Computed values

r²SCAN gives the Mg_i defect in ordered In0.75Al0.25N (space group Cm) a volume that one added Mg atom takes up of 14.5 Å³ and a change of the cell's net moment with one Mg atom added of 0.00 μB.